Simulation summary

- Ba4 Br3 Sb1 in P2/c, 121Sb Mössbauer spectrum: r2SCAN+rVV10 Sb Mössbauer shift δ (w.r.t. InSb) 1.08 mm/s, Sb quadrupole coupling constant 0.93 mm/s, electric field gradient V<sub>zz</sub> at Sb -2.13 ×10²¹ V/m², electric field gradient asymmetry η at the antimony nucleus 0.61